{"compound": "Na3Sr3GaP4", "space_group": "P63mc", "system": "at 600 K", "method": "r2SCAN+rVV10", "median mean free path Λ of thermal energy carriers [nm]": 15, "median phonon group velocity (heat-carrying modes) [km/s]": 2.7, "thermal-conductivity-weighted median phonon lifetime [ps]": 5.3}
{"compound": "calcium ferrite-type strontium scandate", "system": "Sc self-interstitial", "method": "r2SCAN with HSE06 band edges", "ZPL energy for hole capture by the +2 charge state [eV]": 3.70, "structural relaxation energy after a defect of charge +2 captures a hole [eV]": 1.07, "mean energy of the phonons coupled to hole capture by a centre of charge +2 [meV]": 61, "Huang–Rhys factor (lower bound) for hole capture in the +2 charge state": 17.6, "emission maximum assuming radiative hole capture by a center of charge +2 [eV]": 2.63}
{"compound": "InMoO4F", "space_group": "C2/m", "method": "PBEsol", "remark": "without LO-TO splitting", "highest phonon wavenumber at q = 0 (without LO–TO splitting) [cm-1]": 976}
{"compound": "CsRbLi2Te2", "space_group": "#99", "system": "fixed CsRbLi2Se2 cell", "method": "optB88-vdW", "calculated Eg (direct) [eV]": 2.165}
{"compound": "Ca2YAgS4", "space_group": "#10", "method": "r2SCAN", "rms displacement of Ag along the a axis at 298 K [Å]": 0.233, "root-mean-square displacement of silver atoms along b at 298 K [Å]": 0.259, "rms thermal displacement of Ag atoms parallel to c at 298 K [Å]": 0.225, "rms displacement of Ca along the a axis at 298 K [Å]": 0.101, "root-mean-square displacement of calcium atoms along b at 298 K [Å]": 0.093, "rms thermal displacement of Ca atoms parallel to c at 298 K [Å]": 0.096}
{"compound": "GdPtAl4Ge2", "space_group": "#166", "method": "SevenNet-l3i5 (machine-learned potential)", "bulk modulus B0 [GPa]": 91}
{"compound": "Y3ZnAl2", "space_group": "#123", "method": "r2SCAN", "real relative permittivity (n² − k²) at 633 nm": 1.3, "absorptive part ε2 of the complex permittivity for 633 nm light": 29}
{"compound": "α-tin monoxide", "space_group": "#129", "method": "rVV10", "electronic DOS in a window of about ±0.4 eV centered on the Fermi energy [states/eV per atom]": 0.029}
{"compound": "Au(111)/HfO2(210) (polar orthorhombic hafnia type)", "method": "r2SCAN+rVV10", "film–substrate separation [Å]": 2.16}
{"compound": "TaSSe", "system": "sheet, +2% uniaxial strain along a shortest lattice vector", "method": "PET-OMat-S (machine-learned potential)", "strain energy per atom [meV atom⁻¹]": 2.632, "in-plane uniaxial stress (+ tensile, − compressive) [N/m]": 1.291}
{"compound": "In(101) on Mg2SiO4(100) (olivine structure)", "method": "r2SCAN+rVV10", "remark": "this method failed a lab check: a work of adhesion's change between two substrates", "work of separation [J/m^2]": 0.68, "work of adhesion (lesser of the work of separation and twice the metal surface energy) [J/m^2]": 0.68, "contact angle (CA) [deg]": 71}
{"compound": "barium hexafluorogermanate", "space_group": "#166", "system": "F self-interstitial", "method": "r2SCAN with HSE06 band edges", "no. of unpaired e⁻ (charge +1)": 0.00, "no. of unpaired e⁻ (charge 0)": 1, "no. of unpaired e⁻ (charge -1)": 0.00}
{"compound": "yttrium fluoride", "space_group": "#165", "method": "r2SCAN", "Y–F nearest-neighbor distance [Å]": 2.26}
{"compound": "SmMg2Ga4", "space_group": "Immm", "system": "(112) surface", "method": "r2SCAN", "work function φ [eV]": 4.00}
{"compound": "Co3IrAl4", "space_group": "#123", "method": "r2SCAN", "V/N [A^3/atom]": 11.9}
{"compound": "YScUO6", "space_group": "#163", "method": "r2SCAN shifted to the HSE06 gap", "n(0)": 2.03, "electronic contribution to the dielectric constant": 4.13, "RI at 589 nm": 2.08, "double refraction at long wavelengths": 0.151, "Δn at 589 nm": 0.163, "Abbe number (νd)": 30}
{"compound": "ordered LaIn0.5Ga0.5", "space_group": "#123", "method": "PBEsol", "lowest optical phonon frequency at Γ (imaginary shown as negative) [cm-1]": 76.38}
{"compound": "La2NiZn3", "space_group": "#25", "method": "r2SCAN", "formation energy [eV atom⁻¹]": -0.36}
{"compound": "GaAl2N3", "space_group": "#9", "system": "vacancy on the Al sublattice, 4a (0, 0.25, 0.5)", "method": "r2SCAN with HSE06 band edges", "no. of unpaired e⁻ (charge -2)": 1, "no. of unpaired e⁻ (charge -3)": 0.00}
{"compound": "YBi2Cu2O4Se2", "space_group": "I4/mmm", "method": "r2SCAN+rVV10", "formation energy [eV atom⁻¹]": -1.58}
{"compound": "A15 Nb3Pt", "space_group": "Pm-3n", "method": "r2SCAN", "bulk modulus B0 [GPa]": 216}
{"compound": "BaPdSiGe2", "space_group": "#107", "system": "biaxially strained by +1.5% in the (001) plane", "method": "r2SCAN", "electronic DOS in a window of about ±0.2 eV centered on the Fermi energy [states/eV per atom]": 0.379, "strain energy per atom [meV atom⁻¹]": 3.862, "mean biaxial stress (tension positive) [GPa]": 2.020}
{"compound": "Nb2TaAu2", "space_group": "I4/mmm", "method": "PET-MAD-S 1.6 (machine-learned potential)", "lowest optical phonon frequency at Γ (imaginary shown as negative) [cm-1]": 90.70}
{"compound": "Hf6FeRu5", "space_group": "Immm", "method": "r2SCAN", "average atomic basin volume of hafnium from Bader analysis [Å³]": 13.0, "average atomic basin volume of iron from Bader analysis [Å³]": 16.6, "average atomic basin volume of ruthenium from Bader analysis [Å³]": 21.1}